Calculated properties

Compound & Space group & Functional & Formation energy per atom [eV atom⁻¹] \\
\hline
rhombohedral ZnGeN2 & R3m, No. 160 & RPA@r2SCAN & -0.1 \\
hexagonal ZnLiKH4 & P63, No. 173 & r2SCAN & -0.3 \\
tetragonal SnPt2ZnSr & I-4m2, No. 119 & optB88-vdW & -0.8 \\
hexagonal In3AgCu2La3 & P-62m, No. 189 & r2SCAN & -0.5 \\